First-principles data

- Ta5VCN5 (space group P3m1), neutral C vacancy, 48-atom cell: PBEsol+DMFT largest screened d-shell local moment in the paramagnetic phase 0.000 Bohr magnetons, largest instantaneous d-electron local moment 1.691 Bohr magnetons
- Fe1 Ni5 V2 (space group Cmmm, orthorhombic), on the lattice of V2FePt5: PBEsol+DMFT largest screened d-shell local moment in the paramagnetic phase 2.350 Bohr magnetons, largest instantaneous d-electron local moment 2.655 Bohr magnetons
- CoCNO2H5Cl2 (space group C2/c, monoclinic), neutral vacant H site (site 2 of 3), 48-atom cell: PBEsol+DMFT largest screened d-shell local moment in the paramagnetic phase 2.852 Bohr magnetons, largest instantaneous d-electron local moment 2.878 Bohr magnetons
- Cu2MnZrSe4 (space group Fmm2): PBEsol+DMFT largest screened d-shell local moment in the paramagnetic phase 4.723 Bohr magnetons, largest instantaneous d-electron local moment 4.754 Bohr magnetons
- Ag2 Ba1 Mn1 Te4 (space group I222, orthorhombic): PBEsol+DMFT largest screened d-shell local moment in the paramagnetic phase 4.317 Bohr magnetons, largest instantaneous d-electron local moment 4.410 Bohr magnetons
- Co1 In2 S4 (space group I-4, tetragonal): PBEsol+DMFT largest screened d-shell local moment in the paramagnetic phase 2.705 Bohr magnetons, largest instantaneous d-electron local moment 2.772 Bohr magnetons
- Ba2 Cd4 Co1 Ir1 (space group Amm2, orthorhombic): PBEsol+DMFT largest screened d-shell local moment in the paramagnetic phase 0.685 Bohr magnetons, largest instantaneous d-electron local moment 1.394 Bohr magnetons, quasiparticle mass renormalisation 1.551
- Al1 Co1 Ge1 (space group P4/nmm, tetragonal), +2% biaxial strain in the (110) plane: PBEsol+DMFT largest screened d-shell local moment in the paramagnetic phase 0.280 Bohr magnetons, largest instantaneous d-electron local moment 1.364 Bohr magnetons, quasiparticle mass renormalisation 1.508
- Mo2Al2C (space group P63/mmc): PBEsol+DMFT largest screened d-shell local moment in the paramagnetic phase 0.090 Bohr magnetons, largest instantaneous d-electron local moment 1.734 Bohr magnetons, quasiparticle mass renormalisation 1.091
- L10 CoNi, (110) facet, 3.4 Å film: PBEsol+DMFT largest screened d-shell local moment in the paramagnetic phase 1.557 Bohr magnetons, largest instantaneous d-electron local moment 1.839 Bohr magnetons
- Br12 Cu2 Si1 Sn1 (space group P-1, triclinic): PBEsol+DMFT largest screened d-shell local moment in the paramagnetic phase 0.046 Bohr magnetons, largest instantaneous d-electron local moment 0.301 Bohr magnetons, quasiparticle mass renormalisation 1.004
- monoclinic AlNbO4: PBEsol+DMFT largest screened d-shell local moment in the paramagnetic phase 0.000 Bohr magnetons, largest instantaneous d-electron local moment 1.372 Bohr magnetons
- Nb1 Pt12 Sb2 Zr1 (space group I4/mmm, tetragonal): PBEsol+DMFT largest screened d-shell local moment in the paramagnetic phase 0.146 Bohr magnetons, largest instantaneous d-electron local moment 1.704 Bohr magnetons, quasiparticle mass renormalisation 1.016
- Ni6 Pd1 (space group R-3m, rhombohedral), substitutional Co impurity at the Ni site (site 2 of 3), 16.7% Co: PBEsol+DMFT largest screened d-shell local moment in the paramagnetic phase 1.184 Bohr magnetons, largest instantaneous d-electron local moment 1.749 Bohr magnetons
- ZrTaNi4 (space group F-43m): PBEsol+DMFT largest screened d-shell local moment in the paramagnetic phase 0.075 Bohr magnetons, largest instantaneous d-electron local moment 1.055 Bohr magnetons, quasiparticle mass renormalisation 1.211
- Co5CuAg6 (space group Cmmm): PBEsol+DMFT largest screened d-shell local moment in the paramagnetic phase 1.704 Bohr magnetons, largest instantaneous d-electron local moment 1.881 Bohr magnetons
- Cr1 Ni1 Pt2 (space group P4/mmm, tetragonal): PBEsol+DMFT largest screened d-shell local moment in the paramagnetic phase 3.319 Bohr magnetons, largest instantaneous d-electron local moment 3.611 Bohr magnetons
- Co4 Mg1 Sc1 (space group F-43m, cubic): PBEsol+DMFT largest screened d-shell local moment in the paramagnetic phase 0.491 Bohr magnetons, largest instantaneous d-electron local moment 1.498 Bohr magnetons, quasiparticle mass renormalisation 1.880
- Cs2 H6 Ni1 Pt1 (space group P-3m1, trigonal): PBEsol+DMFT largest screened d-shell local moment in the paramagnetic phase 0.037 Bohr magnetons, largest instantaneous d-electron local moment 0.906 Bohr magnetons
- CoIn (space group Pm-3m), on the lattice of RhIn: PBEsol+DMFT largest screened d-shell local moment in the paramagnetic phase 0.521 Bohr magnetons, largest instantaneous d-electron local moment 1.479 Bohr magnetons, quasiparticle mass renormalisation 2.165